Simulation summary

Crystal & Symmetry & Theory & Sommerfeld coefficient γ [mJ/(mol K²)] \\
\hline
Hf2TiAl & P4/mmm, #123 & PBEsol+DMFT & 9.264 \\
VRu & P4/nmm, #129 & PBEsol+DMFT & 5.094 \\